Simulation summary

[PBEsol+DMFT] ZrMoGe2Sb2 [P4mm]: Sommerfeld constant = 5.934 mJ/(mol K²)
[PBEsol+DMFT] Co2 Hg1 Rh1 Sc4 [#166], +2.4% biaxial strain parallel to (0001), zero out-of-plane strain: Sommerfeld constant = 18.368 mJ/(mol K²)